Simulation summary

IrPtB (P21/m) / r2SCAN / absorption of a small sphere in water (400 to 700 nm): 20 μm²/μm³ / absorption of a small sphere in water (700 to 1350 nm): 4.0 μm²/μm³
CuPtHf (I4mm, no. 107) / r2SCAN / absorption of a small sphere in water (400 to 700 nm): 10 μm²/μm³ / absorption of a small sphere in water (700 to 1350 nm): 5.4 μm²/μm³
Au6Pd3Ti2 (C2/m, no. 12) / r2SCAN / absorption of a small sphere in water (400 to 700 nm): 8.7 μm²/μm³ / absorption of a small sphere in water (700 to 1350 nm): 4.4 μm²/μm³
Ba6Pd2HBr3 (C2/m) / r2SCAN+rVV10 / absorption of a small sphere in water (400 to 700 nm): 22 μm²/μm³ / absorption of a small sphere in water (700 to 1350 nm): 18 μm²/μm³
ZnBaSi (P-6m2, no. 187) / r2SCAN / absorption of a small sphere in water (400 to 700 nm): 13 μm²/μm³ / absorption of a small sphere in water (700 to 1350 nm): 4.6 μm²/μm³
AgHg6F12 (R-3) / r2SCAN / absorption of a small sphere in water (400 to 700 nm): 3.0 μm²/μm³ / absorption of a small sphere in water (700 to 1350 nm): 21 μm²/μm³
AuRhHf2 (C2/m, no. 12) / r2SCAN / absorption of a small sphere in water (400 to 700 nm): 17 μm²/μm³ / absorption of a small sphere in water (700 to 1350 nm): 4.6 μm²/μm³
MgTiCo2 (Fm-3m) / r2SCAN / absorption of a small sphere in water (400 to 700 nm): 10 μm²/μm³ / absorption of a small sphere in water (700 to 1350 nm): 4.9 μm²/μm³
Zn17Ho2 (R-3m, no. 166) / r2SCAN / absorption of a small sphere in water (400 to 700 nm): 8.8 μm²/μm³ / absorption of a small sphere in water (700 to 1350 nm): 4.3 μm²/μm³
AuTi2ZrC (P4/mmm, no. 123) / r2SCAN / absorption of a small sphere in water (400 to 700 nm): 14 μm²/μm³ / absorption of a small sphere in water (700 to 1350 nm): 4.3 μm²/μm³
Ga5Cu6Ca3 (Immm, no. 71) / r2SCAN / absorption of a small sphere in water (400 to 700 nm): 22 μm²/μm³ / absorption of a small sphere in water (700 to 1350 nm): 4.1 μm²/μm³
CuRhNb (I4mm, no. 107) / r2SCAN / absorption of a small sphere in water (400 to 700 nm): 8.1 μm²/μm³ / absorption of a small sphere in water (700 to 1350 nm): 4.2 μm²/μm³
TiLaAsO (P4/nmm, no. 129) / r2SCAN / absorption of a small sphere in water (400 to 700 nm): 9.3 μm²/μm³ / absorption of a small sphere in water (700 to 1350 nm): 11 μm²/μm³
Ru4YSi2 (P42/mnm, no. 136) / r2SCAN / absorption of a small sphere in water (400 to 700 nm): 11 μm²/μm³ / absorption of a small sphere in water (700 to 1350 nm): 3.7 μm²/μm³
PdGeTe4 (P2/m, no. 10) / r2SCAN+rVV10 / absorption of a small sphere in water (400 to 700 nm): 13 μm²/μm³ / absorption of a small sphere in water (700 to 1350 nm): 2.1 μm²/μm³
AuRuSc2 (P4/mmm, no. 123) / r2SCAN / absorption of a small sphere in water (400 to 700 nm): 17 μm²/μm³ / absorption of a small sphere in water (700 to 1350 nm): 7.3 μm²/μm³
Zn3Pr (Pnma, no. 62) / r2SCAN / absorption of a small sphere in water (400 to 700 nm): 13 μm²/μm³ / absorption of a small sphere in water (700 to 1350 nm): 5.1 μm²/μm³
GaIrRhV (I-4m2, no. 119) / r2SCAN / absorption of a small sphere in water (400 to 700 nm): 7.2 μm²/μm³ / absorption of a small sphere in water (700 to 1350 nm): 3.6 μm²/μm³
Ga3Mg5 (Cmmm, no. 65) / r2SCAN / absorption of a small sphere in water (400 to 700 nm): 6.9 μm²/μm³ / absorption of a small sphere in water (700 to 1350 nm): 2.0 μm²/μm³
Y3Ni5Si (Imma) / r2SCAN / absorption of a small sphere in water (400 to 700 nm): 18 μm²/μm³ / absorption of a small sphere in water (700 to 1350 nm): 5.5 μm²/μm³
Al6Ga2Zr (C2/m, no. 12) / r2SCAN / absorption of a small sphere in water (400 to 700 nm): 6.5 μm²/μm³ / absorption of a small sphere in water (700 to 1350 nm): 2.5 μm²/μm³
Au2BaSi (Pm, no. 6) / r2SCAN / absorption of a small sphere in water (400 to 700 nm): 17 μm²/μm³ / absorption of a small sphere in water (700 to 1350 nm): 4.9 μm²/μm³
ordered TiNiRhGa0.5Al0.5 (P-4m2, no. 115) / r2SCAN / absorption of a small sphere in water (400 to 700 nm): 10 μm²/μm³ / absorption of a small sphere in water (700 to 1350 nm): 3.8 μm²/μm³
Ga6PdY2 (P-3m1, no. 164) / r2SCAN / absorption of a small sphere in water (400 to 700 nm): 13 μm²/μm³ / absorption of a small sphere in water (700 to 1350 nm): 3.9 μm²/μm³